Compound; Symmetry; Method; Remark; Result
L12 LuAl3; -; r2SCAN; -; net moment per formula unit 0.00 μB
ThNi2Si2; #139; PBEsol; -; total moment μ_tot 0.00 μB per formula unit
Heusler Ru2MnSi; -; OFR2; in its own antiferromagnetic order; magnetic moment 0.00 μB per formula unit
SrBiFeZrO6; #146; optB88-vdW+U; not the ground state; net moment 5.0 μB/formula unit